First-principles data

Within DFT-r2SCAN, BaCu4SbP2 (#123) is found to have a unit-cell volume (8 atoms) of 151.7 Å³ and a volume per atom of 18.96 Å³.